Crystal & Space group & Method & Result \\
\hline
Be4WTiB4 & Cmmm, #65 & r²SCAN & unit cell volume (Z = 2) 164.0 Å³ \\
NiCa2Si3 & P6/mmm, #191 & r²SCAN & unit cell volume 236.8 Å³; number of formula units Z 2; volume per atom 19.73 Å³ \\
NaNbS2 & P-6m2 & MS2 & unit cell volume (Z = 1) 71.51 Å³ \\
InN & P-6m2, #187 & GFN1-xTB (tight binding) & unit-cell volume 30.49 Å³; number of atoms in the cell 2; volume per atom 15.25 Å³ \\